First-principles data

Holes in Rb3OBr (Pm-3m) was studied in r²SCAN+SOC (remark: The undoped crystal's own electrons and holes change the coefficient by 10 μV/K or more up to 10¹⁸ per cm³ at 600 K and up to 10¹⁹ at 900 K, and the second set's often at heavier doping and lower temperature too. Those values, of which some even have their sign reversed, hang on the gap, and on giving electrons and holes the same relaxation time. r2SCAN usually makes a gap too narrow. HSE06 gives these bands a gap of 1.61 eV), where its highest power factor over relaxation time (300 K) equals 46 ×10¹⁰ W/(m K² s), its highest power factor over relaxation time (600 K) equals 89 ×10¹⁰ W/(m K² s) and its highest power factor over relaxation time (900 K) equals 110 ×10¹⁰ W/(m K² s). Within HSE06+SOC, p-type conduction in 4H-zinc(II) selenide (P63mc) is found to have a highest power factor over relaxation time (300 K) of 6.0 ×10¹⁰ W/(m K² s) and a highest power factor over relaxation time (600 K) of 14 ×10¹⁰ W/(m K² s). Within HSE06+SOC, mobile electrons in SrCd2As2 (P-3m1) is found to have a highest power factor over relaxation time (300 K) of 3.4 ×10¹⁰ W/(m K² s), a highest power factor over relaxation time (600 K) of 11 ×10¹⁰ W/(m K² s) and a highest power factor over relaxation time (900 K) of 21 ×10¹⁰ W/(m K² s). P-type conduction in α-tungstic oxide (P4/nmm) was studied in HSE06+SOC, where its highest power factor over relaxation time (300 K) equals 15 ×10¹⁰ W/(m K² s), its highest power factor over relaxation time (600 K) equals 30 ×10¹⁰ W/(m K² s) and its highest power factor over relaxation time (900 K) equals 47 ×10¹⁰ W/(m K² s). Electrons in PtSi3P2 (P1) was studied in r²SCAN+SOC (remark: The undoped crystal's own electrons and holes change the coefficient by 10 μV/K or more up to 10¹⁸ per cm³ at 900 K, and the second set's often at heavier doping and lower temperature too. Those values hang on the gap, and on giving electrons and holes the same relaxation time. r2SCAN usually makes a gap too narrow. HSE06 gives these bands a gap of 1.00 eV), where its highest power factor over relaxation time (300 K) equals 14 ×10¹⁰ W/(m K² s). Within HSE06+SOC, p-type conduction in Ge2Sb2Se5 (P-3m1) is found to have a highest power factor over relaxation time (300 K) of 18 ×10¹⁰ W/(m K² s). P-type conduction in Ba4Bi2O9 (P-1) was studied in r²SCAN+SOC (remark: The undoped crystal's own electrons and holes change the coefficient by 10 μV/K or more up to 10¹⁸ per cm³ at 900 K, and the second set's often at heavier doping and lower temperature too. Those values hang on the gap, and on giving electrons and holes the same relaxation time. r2SCAN usually makes a gap too narrow; The holes are so heavy that they may hop rather than move in bands, which the calculation assumes), where its highest power factor over relaxation time (300 K) equals 2.8 ×10¹⁰ W/(m K² s). Within HSE06+SOC, p-type conduction in half-Heusler TiPdSn is found to have a highest power factor over relaxation time (300 K) of 17 ×10¹⁰ W/(m K² s), a highest power factor over relaxation time (600 K) of 49 ×10¹⁰ W/(m K² s) and a highest power factor over relaxation time (900 K) of 82 ×10¹⁰ W/(m K² s). Within r²SCAN+SOC, p-type conduction in In2SnS (I-42d) (remark: The undoped crystal's own electrons and holes change the coefficient by 10 μV/K or more up to 10¹⁹ per cm³ at 300 K, up to 10²⁰ at 600 K and up to 10²⁰ at 900 K, and the second set's often at heavier doping and lower temperature too. Those values, of which some even have their sign reversed, hang on the gap, and on giving electrons and holes the same relaxation time. r2SCAN can close a real gap. HSE06 gives these bands a gap of 0.25 eV) is found to have a highest power factor over relaxation time (with a coefficient of at least 100 microvolt per K, 300 K) of 11 ×10¹⁰ W/(m K² s). Within HSE06+SOC, holes in BaGaAsO (P63mc) is found to have a highest power factor over relaxation time (300 K) of 6.9 ×10¹⁰ W/(m K² s), a highest power factor over relaxation time (600 K) of 21 ×10¹⁰ W/(m K² s) and a highest power factor over relaxation time (900 K) of 37 ×10¹⁰ W/(m K² s). Within HSE06+SOC, mobile electrons in TlHgCl3 (Pnma) is found to have a highest power factor over relaxation time (300 K) of 8.6 ×10¹⁰ W/(m K² s), a highest power factor over relaxation time (600 K) of 16 ×10¹⁰ W/(m K² s) and a highest power factor over relaxation time (900 K) of 20 ×10¹⁰ W/(m K² s). P-type conduction in SrCaZnN2 (I4mm) was studied in HSE06+SOC, where its highest power factor over relaxation time (300 K) equals 15 ×10¹⁰ W/(m K² s), its highest power factor over relaxation time (600 K) equals 33 ×10¹⁰ W/(m K² s) and its highest power factor over relaxation time (900 K) equals 49 ×10¹⁰ W/(m K² s). Mobile electrons in zirconyl fluoride (Pca21) was studied in r²SCAN+SOC, where its highest power factor over relaxation time (300 K) equals 21 ×10¹⁰ W/(m K² s), its highest power factor over relaxation time (600 K) equals 29 ×10¹⁰ W/(m K² s) and its highest power factor over relaxation time (900 K) equals 30 ×10¹⁰ W/(m K² s). Within HSE06+SOC, mobile electrons in Ag2CuTaTe4 (P-42m) is found to have a highest power factor over relaxation time (with a coefficient of at least 100 microvolt per K, 300 K) of 12 ×10¹⁰ W/(m K² s). Within HSE06+SOC, p-type conduction in Sc4GeTe4 (C2/m) is found to have a highest power factor over relaxation time (300 K) of 1.3 ×10¹⁰ W/(m K² s), a highest power factor over relaxation time (600 K) of 4.3 ×10¹⁰ W/(m K² s) and a highest power factor over relaxation time (900 K) of 8.2 ×10¹⁰ W/(m K² s). Mobile electrons in ordered GeSe0.75S0.25 (Pmn21) was studied in HSE06+SOC, where its highest power factor over relaxation time (with a coefficient of at least 100 microvolt per K, 300 K) equals 14 ×10¹⁰ W/(m K² s). Within r²SCAN+SOC, p-type conduction in Sr7W4O19 (C2/m) (remark: The holes are so heavy that they may hop rather than move in bands, which the calculation assumes) is found to have a highest power factor over relaxation time (900 K) of 8.0 ×10¹⁰ W/(m K² s). Holes in Sb2Se3 (Fdd2) was studied in HSE06+SOC, where its highest power factor over relaxation time (with a coefficient of at least 100 microvolt per K, 300 K) equals 8.5 ×10¹⁰ W/(m K² s). Within r²SCAN+SOC, p-type conduction in Sr2WN3 (P-1) (remark: The undoped crystal's own electrons and holes change the coefficient by 10 μV/K or more up to 10¹⁹ per cm³ at 900 K, and the second set's often at heavier doping and lower temperature too. Those values, of which some even have their sign reversed, hang on the gap, and on giving electrons and holes the same relaxation time. r2SCAN usually makes a gap too narrow. HSE06 gives these bands a gap of 1.71 eV) is found to have a highest power factor over relaxation time (300 K) of 10 ×10¹⁰ W/(m K² s), a highest power factor over relaxation time (600 K) of 9.2 ×10¹⁰ W/(m K² s) and a highest power factor over relaxation time (900 K) of 7.2 ×10¹⁰ W/(m K² s). P-type conduction in ordered CaSe0.2S0.8 (C2/m) was studied in r²SCAN+SOC, where its highest power factor over relaxation time (300 K) equals 5.9 ×10¹⁰ W/(m K² s), its highest power factor over relaxation time (600 K) equals 19 ×10¹⁰ W/(m K² s) and its highest power factor over relaxation time (900 K) equals 33 ×10¹⁰ W/(m K² s). Within HSE06+SOC, mobile electrons in bismuth disulfide (P21) is found to have a highest power factor over relaxation time (300 K) of 5.1 ×10¹⁰ W/(m K² s), a highest power factor over relaxation time (600 K) of 17 ×10¹⁰ W/(m K² s) and a highest power factor over relaxation time (900 K) of 32 ×10¹⁰ W/(m K² s). P-type conduction in ordered AlSb0.5As0.5 (P-4m2) was studied in r²SCAN+SOC (remark: The undoped crystal's own electrons and holes change the coefficient by 10 μV/K or more up to 10¹⁸ per cm³ at 900 K, and the second set's often at heavier doping and lower temperature too. Those values hang on the gap, and on giving electrons and holes the same relaxation time. r2SCAN usually makes a gap too narrow. HSE06 gives these bands a gap of 1.14 eV), where its highest power factor over relaxation time (with a coefficient of at least 100 microvolt per K, 300 K) equals 6.1 ×10¹⁰ W/(m K² s) and its highest power factor over relaxation time (with a coefficient of at least 100 microvolt per K, 600 K) equals 24 ×10¹⁰ W/(m K² s). Within r²SCAN+SOC, holes in Sr3SiO (Imma) (remark: The undoped crystal's own electrons and holes change the coefficient by 10 μV/K or more up to 10¹⁸ per cm³ at 600 K and up to 10¹⁹ at 900 K, and the second set's often at heavier doping and lower temperature too. Those values hang on the gap, and on giving electrons and holes the same relaxation time. r2SCAN usually makes a gap too narrow. HSE06 gives these bands a gap of 0.58 eV) is found to have a highest power factor over relaxation time (300 K) of 7.2 ×10¹⁰ W/(m K² s), a highest power factor over relaxation time (600 K) of 20 ×10¹⁰ W/(m K² s) and a highest power factor over relaxation time (900 K) of 35 ×10¹⁰ W/(m K² s). Within r²SCAN+SOC, electrons in BaSrMgBi2 (Cmc21) (remark: The undoped crystal's own electrons and holes change the coefficient by 10 μV/K or more up to 10¹⁹ per cm³ at 600 K and up to 10¹⁹ at 900 K, and the second set's often at heavier doping and lower temperature too. Those values hang on the gap, and on giving electrons and holes the same relaxation time. r2SCAN usually makes a gap too narrow. HSE06 gives these bands a gap of 0.32 eV) is found to have a highest power factor over relaxation time (with a coefficient of at least 100 microvolt per K, 600 K) of 9.3 ×10¹⁰ W/(m K² s) and a highest power factor over relaxation time (with a coefficient of at least 100 microvolt per K, 900 K) of 18 ×10¹⁰ W/(m K² s). Within r²SCAN+SOC, holes in LiScP2O7 (P21) (remark: The holes are so heavy that they may hop rather than move in bands, which the calculation assumes) is found to have a highest power factor over relaxation time (300 K) of 12 ×10¹⁰ W/(m K² s), a highest power factor over relaxation time (600 K) of 11 ×10¹⁰ W/(m K² s) and a highest power factor over relaxation time (900 K) of 9.7 ×10¹⁰ W/(m K² s). Mobile electrons in KCaP3O9 (P-6c2) was studied in r²SCAN+SOC, where its highest power factor over relaxation time (300 K) equals 3.0 ×10¹⁰ W/(m K² s) and its highest power factor over relaxation time (900 K) equals 16 ×10¹⁰ W/(m K² s). Within HSE06+SOC, mobile electrons in ordered GeSe0.2S0.8 (C2/m) is found to have a highest power factor over relaxation time (300 K) of 11 ×10¹⁰ W/(m K² s), a highest power factor over relaxation time (600 K) of 38 ×10¹⁰ W/(m K² s) and a highest power factor over relaxation time (900 K) of 74 ×10¹⁰ W/(m K² s). P-type conduction in calcium zinc phosphate (P-1) was studied in HSE06+SOC (remark: The holes are so heavy that they may hop rather than move in bands, which the calculation assumes), where its highest power factor over relaxation time (300 K) equals 7.8 ×10¹⁰ W/(m K² s), its highest power factor over relaxation time (600 K) equals 7.7 ×10¹⁰ W/(m K² s) and its highest power factor over relaxation time (900 K) equals 8.3 ×10¹⁰ W/(m K² s). Within r²SCAN+SOC, mobile electrons in CaCu4P2 (P42/mnm) (remark: The undoped crystal's own electrons and holes change the coefficient by 10 μV/K or more up to 10²¹ per cm³ at 300 K, up to 10²¹ at 600 K and up to 10²¹ at 900 K, and the second set's often at heavier doping and lower temperature too. Those values hang on the overlap, and on giving electrons and holes the same relaxation time. r2SCAN can close a real gap) is found to have a highest power factor over relaxation time (300 K) of 0.40 ×10¹⁰ W/(m K² s), a highest power factor over relaxation time (600 K) of 2.4 ×10¹⁰ W/(m K² s) and a highest power factor over relaxation time (900 K) of 7.4 ×10¹⁰ W/(m K² s). Mobile electrons in wurtzite-stannite Cu2HgGeS4 (Pmn21) was studied in r²SCAN+SOC (remark: The undoped crystal's own electrons and holes change the coefficient by 10 μV/K or more up to 10¹⁸ per cm³ at 600 K and up to 10¹⁹ at 900 K, and the second set's often at heavier doping and lower temperature too. Those values hang on the gap, and on giving electrons and holes the same relaxation time. r2SCAN usually makes a gap too narrow. HSE06 gives these bands a gap of 1.18 eV), where its highest power factor over relaxation time (300 K) equals 1.2 ×10¹⁰ W/(m K² s), its highest power factor over relaxation time (600 K) equals 3.3 ×10¹⁰ W/(m K² s) and its highest power factor over relaxation time (900 K) equals 7.1 ×10¹⁰ W/(m K² s). Within r²SCAN+SOC, mobile electrons in ZrSnO4 (I41/a) is found to have a highest power factor over relaxation time (300 K) of 5.5 ×10¹⁰ W/(m K² s), a highest power factor over relaxation time (600 K) of 16 ×10¹⁰ W/(m K² s) and a highest power factor over relaxation time (900 K) of 27 ×10¹⁰ W/(m K² s). Within r²SCAN+SOC, electrons in Sr2YTaO6 (P21/c) is found to have a highest power factor over relaxation time (with a coefficient of at least 100 microvolt per K, 300 K) of 13 ×10¹⁰ W/(m K² s).